Calculated properties

Calculations on NaBaBiWO6 (P2_1/m, #11) with r²SCAN yield a total magnetic moment of 0.00 μB per formula unit. Calculations on Li5C18As (P-6m2) with r²SCAN yield a net moment of 0.00 μB per formula unit. With GGA-PBE, we obtain for Sc2Ir5NiB2 (P4/mbm, #127) (remark: other calculations of this phase find no net moment) a magnetic moment of 0.78 μB/formula unit. With r²SCAN, we obtain for Tm6RuTe2 (P-62m, #189) (remark: 4f moments left out) a total spin moment of 0.00 μB/formula unit. Calculations on RaHfTe3 (Pnma) with r2SCAN+rVV10 yield a magnetic moment per formula unit of 0.00 μB. With r²SCAN, we obtain for SnMoO4 (Cmmm, #65) (remark: the magnetic order is undecided) a total spin moment of 2.00 μB/formula unit. With r²SCAN, we obtain for Na2RuClBr5 (I4mm, #107) (remark: another spin order may be lower) a total spin moment of 2.00 μB/formula unit. Calculations on EuAcAl3O7 (P21) with r²SCAN yield a total spin moment of 7.00 μB per formula unit. Calculations on Gd5S7 (C2/m, #12) with r2SCAN+rVV10 (remark: the magnetic order is undecided) yield a net moment per formula unit of 0.00 μB. Calculations on CoNiZnAl (F-43m, #216) with r²SCAN yield a magnetic moment per formula unit of 0.00 μB. With r²SCAN, we obtain for NdRh2P2 (P4/nmm) (remark: other calculations of this phase find no net moment) a net magnetic moment of 3.24 μB/formula unit. With r²SCAN, we obtain for LiWO2(PO4) (P1, #1) a magnetic moment of 0.00 μB per formula unit. Calculations on K3Fe4S8 (C2, #5) with r²SCAN yield a total magnetic moment of 0.00 μB/formula unit. With r²SCAN, we obtain for CaPrGe3 (Cmcm, #63) (remark: 4f moments left out) a net moment per formula unit of 0.00 μB. Calculations on V2O3F (Cmcm, #63) with r2SCAN+U yield a net moment of 3.0 μB per formula unit. With r²SCAN, we obtain for Ti6Pd16Si7 (Fm-3m, #225) a total spin moment per formula unit of 0.00 μB.